Formula & Symmetry & lab value & Functional & Remark & Result \\
\hline
Cu$_{3}$MgMn$_{4}$O$_{12}$ & Im$\bar{3}$ & - & r2SCAN+U & - & energy above hull 66 meV/atom; density 5.67 g/cm³ \\
CePaAsN$_{2}$ & I4mm & - & r2SCAN & - & energy above hull 1 meV/atom; cohesive energy 6.32 eV/atom; density 8.70 g/cm³; formation energy with spin-orbit coupling -1.779 eV/atom \\
C$_{16}$H$_{22}$N$_{2}$O$_{4}$S & P1 & - & r2SCAN+rVV10 & - & energy above hull 174 meV/atom; cohesive energy 4.66 eV/atom; density 1.37 g/cm³ \\
PdCrF$_{6}$ & R$\bar{3}$ & - & r2SCAN+U & - & energy above hull 42 meV/atom; density 4.73 g/cm³ \\
Ba$_{5}$Ga$_{2}$Se$_{8}$ & Cmce & - & r2SCAN+rVV10 & - & energy above hull 0.0 meV/atom; cohesive energy 4.47 eV/atom; density 5.40 g/cm³ \\
LiTiO2 & P-1 & LiTiO2 (Fm-3m): density 3.8 g/cm³ (powder, cubic, disordered Li and Ti) & r2SCAN+U & - & energy above hull 23 meV/atom; density 3.80 g/cm³ \\
LaCuS$_{2}$ & Pnma & LaCuS2 (monoclinic, P21/c): density 5.29 g/cm³ (single crystal, directly measured density) & r2SCAN & - & energy above hull 78 meV/atom; cohesive energy 5.06 eV/atom; density 4.73 g/cm³ \\
PdSeBr$_{3}$ & C2/c & - & r2SCAN+rVV10 & - & energy above hull 59 meV/atom; cohesive energy 2.57 eV/atom; density 4.51 g/cm³ \\
CsCrP2SeS6 & C2 & - & r2SCAN+rVV10 & - & energy above hull 1 meV/atom; cohesive energy 3.70 eV/atom; density 3.04 g/cm³ \\
Mo$_{6}$PCl$_{17}$ & Imm2 & - & r2SCAN+U+rVV10 & - & energy above hull 198 meV/atom; density 3.44 g/cm³ \\
RbBaGaF6 & P-31c & - & r2SCAN & - & energy above hull 69 meV/atom; cohesive energy 4.57 eV/atom; density 4.38 g/cm³ \\
Fr$_{2}$AuI$_{5}$ & I4mm & - & r2SCAN+rVV10 & - & energy above hull 37 meV/atom; density 5.66 g/cm³; formation energy with spin-orbit coupling -0.905 eV/atom \\
PbSnTe$_{2}$ & R3m & - & r2SCAN+rVV10 & - & energy above hull 58 meV/atom; cohesive energy 3.22 eV/atom; density 7.06 g/cm³; formation energy with spin-orbit coupling -0.291 eV/atom \\
SrCaSiO$_{4}$ & P2$_{1}$/m & SrCaSiO4 (α'L, Pna21): density 3.946 g/cm³ (X-ray density) & r2SCAN & - & energy above hull 48 meV/atom; cohesive energy 6.11 eV/atom; density 3.74 g/cm³ \\
CsMn$_{5}$S$_{8}$ & P1 & - & r2SCAN & - & energy above hull 19 meV/atom; cohesive energy 3.89 eV/atom; density 3.84 g/cm³ \\
K3PrTb2O6 & C2/m & - & r2SCAN & 4f levels left out & energy above hull 7 meV/atom; density 5.51 g/cm³ \\
RbEuPS4 & P21/m & - & r2SCAN+rVV10 & - & energy above hull 0.0 meV/atom; cohesive energy 4.09 eV/atom; density 3.64 g/cm³ \\
AgAsBr$_{4}$ & C2/c & - & r2SCAN+rVV10 & - & energy above hull 24 meV/atom; cohesive energy 2.47 eV/atom; density 4.96 g/cm³ \\
C$_{20}$H$_{26}$N$_{4}$ & P$\bar{1}$ & - & r2SCAN+rVV10 & - & energy above hull 154 meV/atom; cohesive energy 4.73 eV/atom; density 1.28 g/cm³ \\
CuHgF$_{4}$ & I4/mcm & - & r2SCAN+U & - & energy above hull 0.0 meV/atom; density 7.32 g/cm³; formation energy with spin-orbit coupling -1.744 eV/atom \\
C$_{16}$H$_{18}$ClNO & P$\bar{1}$ & - & r2SCAN+rVV10 & - & energy above hull 195 meV/atom; cohesive energy 4.82 eV/atom; density 1.38 g/cm³ \\
Ag$_{2}$PbThBr$_{8}$ & P$\bar{1}$ & - & r2SCAN+rVV10 & - & energy above hull 60 meV/atom; cohesive energy 3.48 eV/atom; density 5.54 g/cm³; formation energy with spin-orbit coupling -1.147 eV/atom \\
α-ZrNCl & Pmmn & - & r2SCAN+rVV10 & - & energy above hull 59 meV/atom; cohesive energy 6.16 eV/atom; density 3.96 g/cm³ \\
AgScSnTe$_{3}$ & Cmcm & - & r2SCAN+rVV10 & - & energy above hull 80 meV/atom; cohesive energy 3.70 eV/atom; density 6.61 g/cm³; formation energy with spin-orbit coupling -0.628 eV/atom \\
Rb2InTiI6 & P-1 & - & r2SCAN+U+rVV10 & - & energy above hull 43 meV/atom; density 4.30 g/cm³; formation energy with spin-orbit coupling -1.121 eV/atom \\
Rb$_{2}$CuF$_{5}$ & P4/mmm & - & r2SCAN & - & energy above hull 0.0 meV/atom; cohesive energy 3.67 eV/atom; density 3.74 g/cm³ \\
RbGdSe$_{2}$ & P6$_{3}$/mmc & - & r2SCAN+rVV10 & - & energy above hull 0.0 meV/atom; cohesive energy 4.64 eV/atom; density 5.41 g/cm³ \\
SbNS$_{2}$Cl$_{8}$ & P2$_{1}$/c & - & r2SCAN+rVV10 & - & energy above hull 39 meV/atom; cohesive energy 2.58 eV/atom; density 2.57 g/cm³; formation energy with spin-orbit coupling -0.554 eV/atom \\
Y$_{6}$AtO$_{12}$ & R$\bar{3}$ & - & r2SCAN & - & energy above hull 0.0 meV/atom; density 5.81 g/cm³; formation energy with spin-orbit coupling -3.145 eV/atom \\
CaLa$_{2}$F$_{8}$ & C2/m & - & r2SCAN & - & energy above hull 32 meV/atom; cohesive energy 5.95 eV/atom; density 5.28 g/cm³ \\
ZnBe$_{2}$S$_{3}$ & Fdd2 & - & r2SCAN & - & energy above hull 19 meV/atom; cohesive energy 4.11 eV/atom; density 3.11 g/cm³ \\
Sr$_{2}$Mn(CO$_{3}$)F$_{5}$ & P2$_{1}$/c & - & r2SCAN+U & - & energy above hull 10 meV/atom; density 3.96 g/cm³ \\